Computed values

## Li2CoVF7 (Imma)
PBE+U results
cell volume (44 atoms): 539.9 Å³